DFT results

Crystal	Space group	Method	Result
Al4PAs2Sb	I-4	PET-OMAD-S (machine-learned potential)	volume of the conventional unit cell (16 atoms) 378.1 Å³
KZn2ScO4	R-3m	r2SCAN	conventional cell volume (hexagonal axes) 305.5 Å³; number of atoms in the cell 24
AuAgIn4	P4/mmm	r2SCAN	volume of the unit cell (6 atoms) 143.0 Å³
Sc2TaNbGe2	P-4m2	revTPSS	unit cell volume (6 atoms) 112.3 Å³
strontium dibromide (SrBr2)	P4_2/mnm	vdW-DF-C09	unit cell volume 220.8 Å³; number of formula units Z 2
NbMo5	Cmmm	PBEsol	cell volume 187.8 Å³; number of atoms in the cell 12
L12 Ni3Fe	Pm-3m	EAM (force field)	conventional cell volume (4 atoms) 44.40 Å³
Li3PSeS3	Cm	PBE+D3(BJ)	unit cell volume 309.5 Å³; number of atoms in the cell 16
ordered Mg0.25Cd0.75S	I-42m	PBEsol	volume of the unit cell (16 atoms) 384.9 Å³
Ru2PdPt8	C2/m	r2SCAN	unit-cell volume 328.7 Å³; number of formula units Z 2; volume per atom 14.94 Å³
KGaTe2	I-42d	PET-OMat-S (machine-learned potential)	unit cell volume (Z = 4) 610.2 Å³
Y4Bi2SbAs	P2/m	r²SCAN+rVV10	unit cell volume 231.8 Å³; number of atoms in the cell 8
BaN3Cl	P2_1/m	N12	unit cell volume (Z = 2) 191.8 Å³
Co2NiRhAg4Cu8	P4mm	PBEsol	conventional cell volume 203.2 Å³; number of formula units Z 1
C14H14N4S6	P-1	r²SCAN+D3(BJ)	cell volume V 433.0 Å³; number of formula units Z 1
GaB4P5	Cm	PET-OMat-S (machine-learned potential)	cell volume V 265.0 Å³; number of atoms in the cell 20
L12 PtAu3	-	PBEsol	conventional cell volume (Z = 1) 65.80 Å³; volume per atom 16.45 Å³
Hf2V2C3	I4/mmm	r2SCAN	unit cell volume 169.7 Å³; number of formula units Z 2
RbPd2I4	Pmmm	r²SCAN+rVV10	unit cell volume (Z = 1) 283.7 Å³; volume per atom 40.53 Å³
GaAl2Sb3	P3m1	PET-OMAD-S (machine-learned potential)	unit cell volume (Z = 1) 173.6 Å³
Li5Be2Mo8Si12B2N32	C2/m	r²SCAN+rVV10	unit cell volume (Z = 2) 1155 Å³
Au6Sn12Ge	R-3	r2SCAN	volume of the unit cell (hexagonal axes, 57 atoms) 1504 Å³; volume per atom 26.38 Å³
NdCuSi	P4/nmm	PBEsol	unit cell volume 111.4 Å³; number of formula units Z 2
SbO(AsO4)	P2_12_12_1	HSEsol	volume of the unit cell 392.3 Å³; number of atoms in the cell 28
Ga3AlP4	P3m1	PBEsol+D3	volume of the unit cell 162.5 Å³; number of formula units Z 1; volume per atom 20.31 Å³
GaAl3N2P2	P3m1	PBEsol	conventional cell volume 122.1 Å³; number of formula units Z 1
Cu2C	Fm-3m	LDA	volume of the conventional unit cell 116.5 Å³; number of atoms in the cell 12
MnV2Co6Ge3	Immm	SevenNet-0 (machine-learned potential)	cell volume (Z = 2) 287.4 Å³
SrBiCo2O6	C2	r2SCAN	conventional cell volume (20 atoms) 285.2 Å³; volume per atom 14.26 Å³
BaMgLaTaO6	F-43m	r2SCAN	unit-cell volume (40 atoms) 521.4 Å³
diprotactinium pentoxide (Pa2O5)	Pbam	r2SCAN	unit cell volume 232.1 Å³; number of atoms in the cell 14; volume per atom 16.58 Å³
MgNb2C	R-3m	HSE06	volume of the conventional unit cell (hexagonal axes) 189.8 Å³; number of atoms in the cell 12